crystal & symmetry & system & functional & remark & result & measured \\
\hline
SrGeV$_{2}$O$_{8}$ & C2/c, No. 15 & mobile holes (h⁺) & HSE06 with spin–orbit coupling & - & highest power factor over relaxation time (300 K) 10 ×10¹⁰ W/(m K² s); highest power factor over relaxation time (600 K) 16 ×10¹⁰ W/(m K² s); highest power factor over relaxation time (900 K) 18 ×10¹⁰ W/(m K² s) & - \\
rhombohedral Bi$_{2}$Te$_{3}$ & R$\bar{3}$m, No. 166 & - & PBE0 & - & calculated band gap 1.7 eV & band gap = 0.13 eV (298 K) \\
EuSiN2 & I-42d & - & r2SCAN & - & magnetic moment 1.8 μB per atom & - \\
LaPdPtZn & R3m & - & r2SCAN & - & quadrupole coupling size (Pd) 138 MHz; highest NQR line (Pd) 41.4 MHz; field gradient Vzz (Zn) 7.65 ×10²¹ V/m²; field gradient's asymmetry (Zn) 0.00; quadrupole coupling size (Zn) 22.6 MHz; highest NQR line (Zn) 6.77 MHz & - \\
CdSb2S4 & C2/m & - & DD-PBE0 & - & calculated band gap 1.7 eV & - \\
(221)-oriented Cu$_{2}$CdSiTe$_{3}$Se surface & Cm, No. 8 & - & r2SCAN+rVV10 & - & surface energy 0.5 J/m² & - \\
NiMnNp$_{2}$S$_{5}$ & Cmc2$_{1}$, No. 36 & - & r2SCAN & - & mean Bader charge (Ni) 0.55 e; mean Bader charge (Mn) 1.26 e; mean Bader charge (Np) 1.89 e; mean Bader charge (S) -1.12 e & - \\
C$_{14}$H$_{18}$N$_{2}$O$_{5}$Zn & C2/c, No. 15 & - & r2SCAN+rVV10 & - & bulk modulus 34 GPa & - \\
YHf3N3 & R-3m & - & r2SCAN & - & volume 14 Å³ per atom & - \\
KFeCl$_{2}$F & P4/mmm, No. 123 & - & r2SCAN+U & - & electron effective mass 1.00 electron masses & - \\
Al$_{3}$Rh$_{2}$ & P$\bar{3}$m1, No. 164 & - & HSE06 & - & lowest optical phonon at the zone centre (negative if imaginary) 171.6 cm⁻¹ & - \\
P63/mmc Tm(10-10) on Pmn21 Cu2CdSiSe4(110) & - & - & r2SCAN+rVV10 with HSE06 band edges & this method failed a lab check: a barrier's change between two metals on one substrate; 4f levels left out & electron barrier 0.20 eV; hole barrier 1.38 eV & - \\